| compound | symmetry | case | theory | result |
|---|---|---|---|---|
| dicalcium ruthenate | No. 139 | 99Ru Mössbauer spectrum | r²SCAN | Ru IS vs. Ru metal -0.22 mm/s; Ru quadrupole coupling constant -0.12 mm/s; electric field gradient (EFG) Vzz at ruthenium nuclei -1.58 ×10²¹ V/m²; EFG asymmetry parameter η at the Ru site 0.00 |
| Nb3Mn8Ru | P3m1 | 99Ru Mössbauer spectrum | r²SCAN | Ru IS vs. Ru metal -0.22 mm/s; Ru quadrupole coupling constant 0.19 mm/s; electric field gradient (EFG) Vzz at ruthenium nuclei 2.45 ×10²¹ V/m²; EFG asymmetry parameter η at the Ru site 0.21 |
| IrRu₂Nb | No. 123 | 99Ru Mössbauer spectrum | r²SCAN | Ru IS vs. Ru metal -0.03 mm/s; Ru quadrupole coupling constant -0.08 mm/s; electric field gradient (EFG) Vzz at ruthenium nuclei -1.09 ×10²¹ V/m²; EFG asymmetry parameter η at the Ru site 0.80 |
| Rh₆RuMn | No. 123 | 99Ru Mössbauer spectrum | r²SCAN | Ru IS vs. Ru metal -0.05 mm/s; Ru quadrupole coupling constant 0.09 mm/s; electric field gradient (EFG) Vzz at ruthenium nuclei 1.19 ×10²¹ V/m²; EFG asymmetry parameter η at the Ru site 0.47 |
| ordered CaRuSn₀.₅Si₀.₅ | No. 99 | 99Ru Mössbauer spectrum | r²SCAN | Ru IS vs. Ru metal -0.45 mm/s; Ru quadrupole coupling constant 0.61 mm/s; electric field gradient (EFG) Vzz at ruthenium nuclei 7.82 ×10²¹ V/m²; EFG asymmetry parameter η at the Ru site 0.18 |
| Ba3NiRu2O9 | P-3m1 | 99Ru Mössbauer spectrum | r²SCAN | Ru IS vs. Ru metal -0.04 mm/s; Ru quadrupole coupling constant -0.06 mm/s; electric field gradient (EFG) Vzz at ruthenium nuclei -0.77 ×10²¹ V/m²; EFG asymmetry parameter η at the Ru site 0.00 |
| IrRuY₂ | No. 225 | 99Ru Mössbauer spectrum | r²SCAN | Ru IS vs. Ru metal -0.28 mm/s; Ru quadrupole coupling constant 0.00 mm/s |
| Ru₃Y₃Ge₂Si | No. 189 | 99Ru Mössbauer spectrum | r²SCAN | Ru IS vs. Ru metal -0.42 mm/s; Ru quadrupole coupling constant 0.58 mm/s; electric field gradient (EFG) Vzz at ruthenium nuclei 7.54 ×10²¹ V/m²; EFG asymmetry parameter η at the Ru site 0.08 |
| RuLaF₆ | No. 225 | 99Ru Mössbauer spectrum | r²SCAN | Ru IS vs. Ru metal -0.78 mm/s; Ru quadrupole coupling constant -1.91 mm/s; electric field gradient (EFG) Vzz at ruthenium nuclei -24.7 ×10²¹ V/m²; EFG asymmetry parameter η at the Ru site 0.00 |
| ZnRu₂V | No. 225 | 99Ru Mössbauer spectrum | r²SCAN | Ru IS vs. Ru metal -0.21 mm/s; Ru quadrupole coupling constant 0.00 mm/s |
| AlRu₂P | No. 123 | 99Ru Mössbauer spectrum | r²SCAN | Ru IS vs. Ru metal -0.50 mm/s; Ru quadrupole coupling constant 0.04 mm/s; electric field gradient (EFG) Vzz at ruthenium nuclei 0.58 ×10²¹ V/m²; EFG asymmetry parameter η at the Ru site 0.00 |
| Ta5Cr4Ru | P4/mmm | 99Ru Mössbauer spectrum | r²SCAN | Ru IS vs. Ru metal 0.02 mm/s; Ru quadrupole coupling constant -0.21 mm/s; electric field gradient (EFG) Vzz at ruthenium nuclei -2.69 ×10²¹ V/m²; EFG asymmetry parameter η at the Ru site 0.00 |
| Ca2RuGe2 | C2/m | 99Ru Mössbauer spectrum | r²SCAN | Ru IS vs. Ru metal -0.41 mm/s; Ru quadrupole coupling constant -0.25 mm/s; electric field gradient (EFG) Vzz at ruthenium nuclei -3.17 ×10²¹ V/m²; EFG asymmetry parameter η at the Ru site 0.40 |
| ZnRu₂Ge | No. 225 | 99Ru Mössbauer spectrum | r²SCAN | Ru IS vs. Ru metal -0.61 mm/s; Ru quadrupole coupling constant 0.00 mm/s |
| PtRuNi₆ | No. 123 | 99Ru Mössbauer spectrum | r²SCAN | Ru IS vs. Ru metal -0.08 mm/s; Ru quadrupole coupling constant 0.05 mm/s; electric field gradient (EFG) Vzz at ruthenium nuclei 0.63 ×10²¹ V/m²; EFG asymmetry parameter η at the Ru site 0.00 |
| Ga₂Ru₂YC | No. 123 | 99Ru Mössbauer spectrum | r²SCAN | Ru IS vs. Ru metal -0.39 mm/s; Ru quadrupole coupling constant 0.23 mm/s; electric field gradient (EFG) Vzz at ruthenium nuclei 2.91 ×10²¹ V/m²; EFG asymmetry parameter η at the Ru site 0.87 |